DFT results

Crystal & Symmetry & Method & Result \\
\hline
VNiZn$_{2}$ & P4mm & DFT (r2SCAN) & energy above hull 51 meV/atom; cohesive energy 3.21 eV/atom; states at Fermi level 0.39 per eV per atom; unenhanced Sommerfeld coefficient 3.64 mJ/(mol K²); density 7.82 g/cm³ \\
Sc3Ru3BP2 & P-62m & DFT (r2SCAN) & energy above hull 0.0 meV/atom; cohesive energy 6.03 eV/atom; states at Fermi level 0.19 per eV per atom; unenhanced Sommerfeld coefficient 3.96 mJ/(mol K²); density 6.69 g/cm³ \\
Hf$_{2}$FeNi & P4/mmm & DFT (r2SCAN) & energy above hull 67 meV/atom; cohesive energy 5.79 eV/atom; states at Fermi level 0.68 per eV per atom; unenhanced Sommerfeld coefficient 6.36 mJ/(mol K²); density 12.4 g/cm³; formation energy with spin-orbit coupling -0.291 eV/atom \\
YPt$_{3}$Al$_{2}$ & P6$_{3}$/mmc & DFT (r2SCAN) & energy above hull 0.0 meV/atom; cohesive energy 5.98 eV/atom; states at Fermi level 0.27 per eV per atom; unenhanced Sommerfeld coefficient 3.84 mJ/(mol K²); density 11.79 g/cm³; formation energy with spin-orbit coupling -1.231 eV/atom \\
RbPaTe2 & R-3m & r2SCAN+rVV10 & energy above hull 14 meV/atom; cohesive energy 4.32 eV/atom; states at Fermi level 0.39 per eV per atom; unenhanced Sommerfeld coefficient 3.72 mJ/(mol K²); density 6.40 g/cm³; formation energy with spin-orbit coupling -1.128 eV/atom \\
TaCo4Pd & F-43m & DFT (r2SCAN) & energy above hull 30 meV/atom; cohesive energy 5.28 eV/atom; states at Fermi level 1.08 per eV per atom; unenhanced Sommerfeld coefficient 15.30 mJ/(mol K²); density 11.6 g/cm³; formation energy with spin-orbit coupling -0.123 eV/atom \\
Ag4Au5Ge & P4/mmm & DFT (r2SCAN) & energy above hull 63 meV/atom; cohesive energy 3.25 eV/atom; states at Fermi level 0.27 per eV per atom; unenhanced Sommerfeld coefficient 6.3 mJ/(mol K²); density 14.11 g/cm³; formation energy with spin-orbit coupling 0.001 eV/atom \\
La$_{2}$Fe$_{2}$O$_{7}$ & Fd-3m & DFT (r2SCAN) & energy above hull 97 meV/atom; cohesive energy 5.83 eV/atom; states at Fermi level 0.10 per eV per atom; unenhanced Sommerfeld coefficient 2.6 mJ/(mol K²); density 6.03 g/cm³ \\
LaRh$_{3}$Ge$_{2}$ & Imma & DFT (r2SCAN) & energy above hull 0.0 meV/atom; cohesive energy 5.58 eV/atom; states at Fermi level 0.16 per eV per atom; unenhanced Sommerfeld coefficient 2.22 mJ/(mol K²); density 9.43 g/cm³ \\
L12 CrPd$_{3}$ & - & DFT (r2SCAN) & energy above hull 0.0 meV/atom; cohesive energy 4.11 eV/atom; states at Fermi level 1.35 per eV per atom; unenhanced Sommerfeld coefficient 12.76 mJ/(mol K²); density 10.46 g/cm³ \\
Ta$_{2}$Fe$_{3}$Si & P6$_{3}$/mmc & DFT (r2SCAN) & energy above hull 0.0 meV/atom; cohesive energy 6.14 eV/atom; states at Fermi level 0.98 per eV per atom; unenhanced Sommerfeld coefficient 13.86 mJ/(mol K²); density 11.71 g/cm³; formation energy with spin-orbit coupling -0.377 eV/atom \\
Ba3ScPu2O9 & P-3m1 & DFT (r2SCAN) & energy above hull 20 meV/atom; cohesive energy 6.16 eV/atom; states at Fermi level 0.74 per eV per atom; unenhanced Sommerfeld coefficient 26.4 mJ/(mol K²); density 7.65 g/cm³; formation energy with spin-orbit coupling -3.386 eV/atom \\